First-principles data

crystal, space group, method, result
Sc3Al2Ge4, C2/m, r2SCAN, interband ε2 (3 eV) 18; interband ε2 (5 eV) 11
Pd2Pt5Bi, Pbam, r2SCAN, interband ε2 (0.5 eV) 141; interband ε2 (0.75 eV) 89; interband ε2 (1 eV) 59; interband ε2 (1.25 eV) 45; interband ε2 (1.5 eV) 38; interband ε2 (2 eV) 24